Computed values

Q: What does r2SCAN give for MnCr₂C₂ (Cmcm, orthorhombic)?
A: The relative change in magnetic moment per unit volumetric strain, (dM/M)/(dV/V) is 2.77 and the modulus of hydrostatic compression is 219 GPa.

Task: estimate the r2SCAN result for Cu₂PdSc₃ (P3̄m1, trigonal).
Answer: B0 104 GPa

Q: What does r2SCAN with HSE06 band edges give for N incorporated on the O sublattice (N_O) in Li₂GeO₃ (Cmc2₁, orthorhombic) (4a (0, 0.37, 0.86)) (remark: further charges may be stable)?
A: The acceptor ionization energy (1-/0) is 2.44 eV and the E_CBM - E(1-/0) is 3.23 eV.

Q: What does r2SCAN+rVV10 give for AlInP₂(100) [P4̄m2] [zincblende (110)] on top of SiO₂(100) [I4̄2d]?
A: The shortest nearest-neighbor distance across the interface is 1.68 angstrom.

Task: estimate the Boltzmann equation in PET-MAD, on a structure that the potential relaxed and DFT didn't result for ScSbTe3 (R-3m) (temperature: 300).
Answer: average κL at 300 K (MLIP, BTE) 1.56 W m-1 K-1, mean phonon thermal conductivity κph at 300 K for isotopically pure material (Boltzmann transport, machine-learned force field) 1.57 W m-1 K-1, MLIP-BTE average phonon linewidth normalized by frequency at 300 K 2.73 %, wave-like tunneling fraction of κL at 300 K from the Boltzmann transport equation with a machine learning potential 6.66 %, fraction of the scattering of heat-carrying phonons arising from four-phonon (4ph) processes at 300 K in a Boltzmann transport calculation with a machine learning interatomic potential (MLIP) 7.7 % and Λ at κ_cum/κL = 0.5 (MLP-based phonon BTE, 300 K) 28.2 nm

Q: What does r2SCAN give for BaYPd8B2 (P6/mmm)?
A: The ε″ (interband, 3 eV) is 11 and the ε″ (interband, 5 eV) is 5.3.

Task: estimate the r2SCAN result for WTiO₃ (C2/m, monoclinic).
Answer: ΔHf -2.33 eV/atom

Q: What does r2SCAN+SOC give for holes in WLa₂SrO₇ (P2₁/c, monoclinic) (remark: The holes are so heavy that they may hop rather than move in bands, which the calculation assumes)?
A: The Seebeck coefficient at 300 K and a carrier concentration of 1e+18 cm⁻³ is 711 μV/K, the Seebeck coefficient at 300 K and a carrier concentration of 1e+19 cm⁻³ is 513 μV/K, the Seebeck coefficient at 300 K and a carrier concentration of 1e+20 cm⁻³ is 317 μV/K and the Seebeck coefficient at 300 K and a carrier concentration of 1e+21 cm⁻³ is 140 μV/K.